Calculated properties

Formula & Symmetry & Functional & Result \\
\hline
iridium ruthenium germanide (IrRuGe$_2$) & No. 26 & DFT-PBE & unit cell volume (Z = 2) 121.7 Å³ \\
strontium ruthenium niobium oxide (Sr$_2$RuNbO$_6$) & No. 123 & DFT-PBEsol & unit cell volume 125.0 Å³; number of atoms in the cell 10; volume per atom 12.50 Å³ \\